With r²SCAN+D3(BJ), we obtain for GePSe in C2/m a cell volume (12 atoms) of 283.0 Å³. With PBE, we obtain for BaPd₂PSb in P4mm a unit cell volume of 118.9 Å³ and a number of atoms in the cell of 5. Calculations on HfZr₂TiS₂O₆ in C2 with r2SCAN yield a unit cell volume of 397.7 Å³, a number of atoms in the cell of 24 and a volume per atom of 16.57 Å³. Calculations on Co₂PdSe₆ in C2/m with r²SCAN+rVV10 yield a cell volume V of 354.6 Å³ and a number of formula units Z of 2.